{"compound": "Ta–O-terminated diamond(100) interface", "method": "r²SCAN with HSE06 band edges", "remark": "this method failed its lab check", "electron barrier [eV]": 3.43, "hole barrier [eV]": 1.87}
{"compound": "V₂S₉", "space_group": "C2/c", "method": "r²SCAN+rVV10", "mean Bader basin volume (V) [Å³]": 8.5, "mean Bader basin volume (S) [Å³]": 23.6}
{"compound": "(0 0 1)-oriented Re₃Gd₂B₆ surface", "space_group": "C2/c", "system": "terminated by half a plane of Re, with Gd beneath", "method": "r2SCAN", "work function [eV]": 3.32}
{"compound": "Mn₂Ba₃O₅", "space_group": "Immm", "system": "cell parameters taken from Ba₃Cu₂O₅", "method": "HSE06", "calculated band gap [eV]": 0.00}
{"compound": "Ga₂Zn₂LaCa₂", "space_group": "R-3m", "method": "r2SCAN", "states at the Fermi level [per eV per atom]": 0.48}
{"compound": "Xe(110)/BeO₂H₂(001) heterostructure, coincidence cell 2", "method": "r²SCAN+rVV10 with HSE06 band edges", "valence offset (film less substrate) [eV]": 0.568, "conduction offset (film less substrate) [eV]": -0.0655}
{"compound": "wurtzite CdTe", "space_group": "P6₃mc", "system": "interstitial Te, in the growth regime where the defect forms most readily", "method": "r²SCAN+rVV10 with HSE06 band edges", "formation energy with Fermi level in mid gap [eV]": 1.63}
{"compound": "TaTi₂P₂", "space_group": "P4/mbm", "method": "r2SCAN", "nearest neighbours (Ti–P) [Å]": 2.53, "nearest neighbours (Ta–P) [Å]": 2.54}
{"compound": "AuLaGe", "space_group": "P6₃/mmc", "method": "r2SCAN", "density [g/cm³]": 9.432, "mean distance to the nearest neighbour [Å]": 2.826, "lattice constant a [Å]": 4.472, "lattice constant c [Å]": 8.304, "mean distance from the Au site to its 3 nearest neighbours [Å]": 2.582}
{"compound": "ordered In₀.₁₂₅Ga₀.₈₇₅As", "space_group": "F-43m", "method": "r2SCAN", "band gap's slope at 300 K (by vibrations at a fixed lattice) [meV/K]": -0.21, "band gap's zero point shift (by vibrations at a fixed lattice) [meV]": -30, "band gap's shift at 300 K (by vibrations at a fixed lattice) [meV]": -78}
{"compound": "NaIH₆", "space_group": "R-3m", "method": "PBEsol", "remark": "doubtful", "volume [Å³/atom]": 18.6}
{"compound": "Ni₂SmP₂", "space_group": "I4/mmm", "method": "r2SCAN", "plasma frequency [eV]": 4.36, "rms Fermi velocity [×10⁵ m/s]": 5.58, "resistivity times mean free path [×10⁻¹⁶ Ω m²]": 14.7, "lowest plasma frequency [eV]": 4.14, "highest plasma frequency [eV]": 4.77, "resistivity times mean free path along best axis [×10⁻¹⁶ Ω m²]": 12.1}